We ran r²SCAN on a GeB39As37Te(10-11) slab in P3, #143 and found that its E_surf is 1.73 J/m². We ran r²SCAN on a Sn3RhCo3Ge3Te6(10-11) slab in R3, #146 (non-spin-polarized) (remark: may be polar) and found that its E_surf is 0.71 J/m². We ran GGA-PBEsol on a NbHf2CN2(110) slab in I4mm, #107 (film 11.2 angstroms in thickness) and found that its E_surf is 1.67 J/m². When the (101) surface of TaFeAs in Pnma is calculated with r²SCAN, the E_surf is 1.83 J/m².